Calculated properties

Calculations on KScS2 (R-3m) (at 300 K) with r2SCAN yield a phonon frequency below which 50% of the heat is carried for a grain size of 100 nm of 111 1/cm and a phonon frequency below which 90% of the heat is carried for a grain size of 100 nm of 245 1/cm.

Calculations on Sr3AgBiO6 (R-3c, rhombohedral) (at 300 K) with r2SCAN yield a phonon frequency below which 50% of the heat is carried for a grain size of 100 nm of 66 1/cm and a phonon frequency below which 90% of the heat is carried for a grain size of 100 nm of 232 1/cm.

With r2SCAN, we obtain for YZnPO (R-3m, rhombohedral) (at 300 K) a phonon frequency below which 50% of the heat is carried for a grain size of 100 nm of 87 1/cm and a phonon frequency below which 90% of the heat is carried for a grain size of 100 nm of 158 1/cm.

Calculations on CaAg2O4 (I41/a) (at 300 K) with r2SCAN yield a phonon frequency below which 50% of the heat is carried for a grain size of 100 nm of 83 1/cm and a phonon frequency below which 90% of the heat is carried for a grain size of 100 nm of 195 1/cm.

Calculations on ZnSe (R3m, rhombohedral) (at 300 K) with r2SCAN yield a phonon frequency below which 50% of the heat is carried for a grain size of 100 nm of 67 1/cm and a phonon frequency below which 90% of the heat is carried for a grain size of 100 nm of 126 1/cm.

Calculations on HfSi2O6 (C2/c, monoclinic) (at 300 K) with r2SCAN yield a phonon frequency below which 50% of the heat is carried for a grain size of 100 nm of 95 1/cm and a phonon frequency below which 90% of the heat is carried for a grain size of 100 nm of 318 1/cm.